Calculated properties

crystal  space group  system  theory  remark  result
tetragonal MgGa₂SnAs₄  I-42m  -  r2SCAN+SOC  The undoped crystal's own electrons and holes change the coefficient by 10 μV/K or more up to 10¹⁸ per cm³ at 900 K, and the second set's often at heavier doping and lower temperature too. Those values hang on the gap, and on giving electrons and holes the same relaxation time. r2SCAN usually makes a gap too narrow. HSE06 gives these bands a gap of 1.10 eV  undoped conductivity σ along lattice vector a divided by scattering time τ at 600 K 0.0022 ×10¹⁸ per Ω m s; undoped conductivity σ along lattice vector a divided by scattering time τ at 900 K 0.048 ×10¹⁸ per Ω m s; undoped electrical conductivity over relaxation time along the c axis at 600 K 0.0022 ×10¹⁸ per Ω m s; undoped electrical conductivity over relaxation time along the c axis at 900 K 0.045 ×10¹⁸ per Ω m s
tin(100)/aluminum arsenide (110) stack  -  -  r2SCAN+rVV10  -  shortest distance across the interface 2.65 Å; interfacial dipole energy -0.593 eV
cadmium cyanamide (01-12)/strontium sulfide (100) stack  -  -  r2SCAN+rVV10  -  work of separation per unit area 0.55 J m⁻²; shortest distance across the interface 2.63 Å; interfacial dipole energy 0.28 eV
PrYbSe3  Cmcm  (011) surface, ending in Se over Se, Se and Pr2Yb2  r2SCAN+rVV10  -  WF 6.09 eV